First-principles data

NaIn2 [#216] was studied in r²SCAN, where its net magnetic moment equals 0.00 μB/formula unit.
LaPtSn3 [I4mm] was studied in r²SCAN, where its magnetic moment equals 0.00 μB/formula unit.
Within rVV10, VZrS3Te [#156] (remark: another spin order may be lower) is found to have a magnetic moment of 1.11 μB/formula unit.
Within r2SCAN+rVV10, KLaSiS4 [#4] is found to have a total spin moment of 0.00 μB per formula unit.
Within r²SCAN, GeRuO4 [Cmmm] is found to have a net moment per formula unit of 0.00 μB.
Tm2Cr2O7 [#8] was studied in r2SCAN+U (remark: 4f moments left out), where its net moment equals 0.00 μB per formula unit.
Within r2SCAN+U, delta-AgV2O5 (remark: the magnetic order is undecided) is found to have a magnetic moment per formula unit of 1.00 μB.
full-Heusler FeCo2Ge was studied in PBEsol, where its total magnetic moment equals 5.44 μB/formula unit.